First-principles data

| compound | space group | theory | result |
|---|---|---|---|
| BaIn2O6Sn | No. 148 | HLE17 | electron effective mass m* 0.42 mₑ |
| B2O6PaTl | No. 15 | DFT-r2SCAN | energy above the convex hull 42 meV atom⁻¹; cohesive energy 6.55 eV/atom; crystal density 6.17 g/cc; spin-orbit-corrected formation energy per atom -2.751 eV/atom |